At the r²SCAN level, tetragonal GaNb₅Ge₂ in I4/mcm, No. 140 shows a number of electrons in occupied 4d states per Nb atom of 4.3, a niobium 4d band centre (filled states only, Fermi level at zero) of -2.15 eV, a number of electrons in occupied 4s states per Ga atom of 1.0, a gallium 4s band centre (filled states only, Fermi level at zero) of -7.31 eV, a number of electrons in occupied 4p states per Ga atom of 2.3 and a gallium 4p band centre (filled states only, Fermi level at zero) of -3.19 eV.

According to r2SCAN+rVV10, Sr5As2OSe in Cmc21 (at 300 K) has a median heat-carrier speed in the most thermally conductive direction of 1.6 km/s and a κ-weighted median phonon lifetime for transport along the most conductive direction of 4.7 ps.

At the HSE level, OsTlOCl4 in C2/m (+2% biaxial strain in the (100) plane) shows a DOS within ~0.2 eV of EF of 0.308 states/eV per atom.

According to r²SCAN, cubic Ni₃Ce₃Sb₄ in I4̄3d, No. 220 has a rigidity modulus of 58 GPa and a Young modulus of 144 GPa.

According to r2SCAN+rVV10, trigonal PdCdSeO₆ in P3̄1c, No. 163 has a rigidity modulus of 63 GPa and a Young modulus of 165 GPa.

At the r²SCAN level, orthorhombic Au₃Cu₂Pd₇ in Fmmm, No. 69 shows a plasma energy of 4.84 eV, a vF,rms of 4.73 ×10⁵ m/s, a resistivity–mean free path product (ρλ) of 11.7 ×10⁻¹⁶ Ω m², a minimum plasma energy ħω_p of 4.43 eV, a highest plasma frequency ωp in any direction of 5.10 eV and a figure of merit ρλ along the optimal transport axis of 9.76 ×10⁻¹⁶ Ω m².

According to r²SCAN, monoclinic Ta₅HfC₅ in C2/m, No. 12 has a mean atoms-in-molecules (AIM) basin volume for Hf of 10.3 Å3, a mean atoms-in-molecules (AIM) basin volume for Ta of 12.9 Å3 and a mean atoms-in-molecules (AIM) basin volume for C of 11.7 Å3.

According to HSE, a randomly substituted solid solution of ZnS₀.₁₀₉Se₀.₈₉₁ in F4̄3m, No. 216 has a calculated bandgap of 2.49 eV.

At the mBJ level, CS2 in P42/mnm (at 1.5 GPa) shows a calculated minimum direct band gap of 3.329 eV.

According to r²SCAN, tetragonal ThCaNa₂F₈ in I4̄m2, No. 119 has an energy separation between the two highest valence bands of 0.06 eV.

At the Meep, on r2SCAN level, orthorhombic AlSc₃C₄ in Immm, No. 71 shows a wire grid polarizer contrast ratio at 365 nm of 17.2 dB and a wire-grid transmittance T at λ = 365 nm of 66 %.

According to SevenNet-l3i5+D3(BJ) (machine-learned potential), orthorhombic ZrSe₅ in Cmcm, No. 63 has an isotropic shear modulus μ (Hill approximation) of 7.67 GPa, an aggregate Young's modulus Y (VRH) of 21.06 GPa and a Poisson's ratio (Voigt–Reuss–Hill average) of 0.372.

According to HSE, La2ZnIrO6 in P21/c has a calculated bandgap of 1.42 eV.

At the LDA level, CsK2InCl6 in R3 (+1% biaxial strain in the (0001) plane) shows a volume per atom of 31.0 Å3/atom.

At the r2SCAN+rVV10 level, AuBr(001) with a ThCl₄(001) overlayer shows an ideal work of separation of 0.19 J/m2, a shortest nearest-neighbor distance across the interface of 3.34 Å and an interface dipole (ID) of 0.71 eV.

According to r2SCAN+rVV10, monoclinic NiNTe in P2₁/c, No. 14 has a C11 of 15.6 GPa, a C12 of 5.7 GPa, a C13 of 7.9 GPa, a C22 of 58.7 GPa, a C23 of 17.3 GPa and a C33 of 45.7 GPa.

According to HSE06 with spin–orbit coupling, the interface of AlSb₀.₈₁₂₅As₀.₁₈₇₅ with Ga₀.₁₈₇₅In₀.₈₁₂₅As grown on InAs(001) has a ΔEc (Ga0.1875In0.8125As relative to AlSb0.8125As0.1875) of -1.256 eV, a ΔEv (AlSb0.8125As0.1875 relative to Ga0.1875In0.8125As) of 0.046 eV, a calculated band gap of AlSb0.8125As0.1875 of 1.472 eV and a calculated band gap of Ga0.1875In0.8125As of 0.262 eV.

At the HSE level, neutral antisite Th on the Ba sublattice in monoclinic ThBaP₂O₈ in C2/c, No. 15 (supercell of 48 atoms) shows a calculated maximum gap around the Fermi energy of 5.549 eV, a calculated energy separation between the highest filled and lowest empty states of 1.307 eV, a net spin magnetization integrated over the cell of 2 Bohr magnetons and a maximum site-projected spin moment of 0.993 Bohr magnetons.

At the GGA-PBEsol level, Hg2Be3S4Se in R3m shows a C44 of 25.15 GPa, a Poisson's ratio (Voigt–Reuss–Hill average) of 0.324, a longitudinal acoustic velocity (polycrystalline average) of 4.372 km/s, an aggregate shear-wave velocity VS of 2.229 km/s and a ΘD (elastic) of 280.6 K.

According to r²SCAN, orthorhombic LiNaKP₇ in P2₁2₁2₁, No. 19 has a calculated minimum direct band gap of 2.48 eV.

According to PET-OMat-S (machine-learned potential), tetragonal Ga₂CuV in P4/mmm, No. 123 has a lowest zone-centre optic mode frequency (negative when imaginary) of 137.6 cm^-1.

At the r²SCAN level, Ca5Si2O8(SO4) in Pnma shows an E_form of -3.04 eV per atom.

According to r²SCAN, Na2BiPuS4 in P2/m has a volume per atom of 23.9 Å3/atom.

At the r2SCAN+rVV10 level, rhombohedral IrAuTe₂ in R3̄m, No. 166 shows a Pugh's ductility index (B/G) of 3.82, a longitudinal sound velocity of 3.52 km/s, a vt of 1.55 km/s, an average speed of sound of 1.75 km/s, a T_Debye of 174 K and a minimum lattice thermal conductivity of 0.41 W/m·K.

According to r²SCAN, triclinic BeLiH₃ in P1̄, No. 2 has a Be–H nearest-neighbor distance of 1.39 Å and a Li–H nearest-neighbor distance of 1.87 Å.

According to GGA-PBEsol, orthorhombic scandium tantalate (ScTaO₄) in Cmmm, No. 65 has a reciprocal of the direction-averaged inverse hole effective mass of 2.102 m_e, an isotropic shear modulus μ (Hill approximation) of 96.21 GPa, an aggregate Young's modulus Y (VRH) of 249.2 GPa, a Poisson's ratio (Voigt–Reuss–Hill average) of 0.295 and a longitudinal acoustic velocity (polycrystalline average) of 6.971 km/s.

At the r²SCAN level, D022 TiAl3 in I4/mmm shows a real permittivity ε′ at 633 nm of 17 and an ε2 at 633 nm of 21.

According to r2SCAN shifted to the HSE06 gap, monoclinic PaBa₂TlO₆ in C2/m, No. 12 has a direct absorption onset at α = 1 μm⁻¹ of 4.19 eV, a calculated energy difference ΔE (absorption onset minus band gap) of 0.27 eV, a direct absorption onset at α = 10 μm⁻¹ of 4.43 eV, a direct optical absorption coefficient α at λ = 589 nm of 0.00 per μm and a maximum theoretical PV efficiency for a 0.5-micrometer-thick absorber (direct absorption only) of 0.0 %.

At the r²SCAN level, tetragonal CuNi₃La₂P₄ in P4̄m2, No. 115 shows a volume-normalised absorption cross-section of a small spherical particle in water over 400–700 nm of 14 μm²/μm³ and a volume-normalised absorption cross-section of a small spherical particle in water over 700–1350 nm of 7.6 μm²/μm³.

According to r2SCAN+U+rVV10, triclinic Sn₂CrRbCl₈ in P1̄, No. 2 has an E_form of -1.43 eV per atom.

According to r2SCAN+rVV10, monoclinic DyLa₂Rb₃Se₆ in C2/m, No. 12 has an electron m* (∥ b) of 0.57 m_e, an effective mass of electrons at an angle of 6° to the crystallographic a axis of 0.59 m_e and an electron effective mass along a direction 6° from the reciprocal axis c* of 0.69 m_e.

At the r²SCAN level, orthorhombic TaYC₂ in Pnma, No. 62 shows a ρ of 8.79 g/cc, a formation energy with respect to competing phases of 33 meV atom⁻¹, a cohesive energy of 7.43 eV per atom and an electronic density of states at the Fermi level N(EF) of 0.24 per eV per atom.